Computed values

crystal	symmetry	theory	remark	result
rocksalt zirconium carbide	-	PBEsol	-	conventional cell volume (Z = 4) 101.7 Å³
TlCdIBr2	No. 140	r2SCAN+rVV10	-	conventional cell volume (20 atoms) 655.2 Å³
Cs4NpO5	No. 79	r2SCAN+U	-	cell volume V (20 atoms) 482.0 Å³
WNbMo6	No. 38	r2SCAN	-	unit-cell volume (16 atoms) 254.7 Å³
Y2RhAl4Ge2	No. 139	SevenNet-0 (machine-learned potential)	-	cell volume (Z = 2) 349.1 Å³; volume per atom 19.39 Å³
Sr2CuInO3S	P4/nmm	SG4	-	cell volume 255.5 Å³; number of atoms in the cell 16
Ag5Cu	No. 123	PET-OMat-S (machine-learned potential)	-	volume of the conventional unit cell 100.9 Å³; number of atoms in the cell 6
Mg3ZnO4	Cmmm	PET-OMAD-S (machine-learned potential)	-	volume of the unit cell 151.4 Å³; number of formula units Z 2
Zn3AlCrN4	No. 1	r2SCAN	-	cell volume V 836.6 Å³; number of atoms in the cell 72
BaYCuS3	No. 63	r2SCAN	-	cell volume V 555.8 Å³; number of formula units Z 4
CrNi5Cu2	I4/mmm	BEEF-vdW	doubtful	unit cell volume 182.5 Å³; number of formula units Z 2
2H-silicon carbide	No. 186	rSCAN	-	conventional cell volume 41.12 Å³; number of atoms in the cell 4
Cs2Cu3CrF12	No. 166	r2SCAN+U	-	conventional cell volume (hexagonal axes, Z = 3) 811.6 Å³
Mg2ScAg	No. 216	r2SCAN	-	volume of the unit cell (16 atoms) 321.0 Å³
Al2InGaO6	No. 164	PBE	-	conventional cell volume (10 atoms) 105.6 Å³
Cu2Sc2S3Se	No. 5	PBEsol	-	unit cell volume 334.5 Å³; number of atoms in the cell 16; volume per atom 20.91 Å³